DFT results

MgSn4Te5 (I4/m, No. 87), temperature: 600, bands: hse06, carriers: holes, doping: 19
functional: phonons at Γ and the response to a field (r²SCAN+rVV10)
static permittivity, as AMSET was given it: 522.0
polar phonon's effective energy: 16 meV

BaCu2SnS4 (P3121)
functional: phonons at Γ and the response to a field (r²SCAN+rVV10)
static permittivity, as AMSET was given it: 11.4
polar phonon's effective energy: 26 meV

BiAs2S4 (P1)
functional: phonons at Γ and the response to a field (r²SCAN+rVV10)
static permittivity, as AMSET was given it: 26.4
polar phonon's effective energy: 19 meV

PtS2 (P-3m1), temperature: 600, bands: hse06, carriers: holes, doping: 19
functional: phonons at Γ and the response to a field (r²SCAN+rVV10)
static permittivity, as AMSET was given it: 16.2
polar phonon's effective energy: 40 meV

CuCdAuSiTe4 (I-4, No. 82), temperature: 300, bands: hse06, carriers: electrons, doping: 19
functional: phonons at Γ and the response to a field (r²SCAN+rVV10)
static permittivity, as AMSET was given it: 15.0
polar phonon's effective energy: 13 meV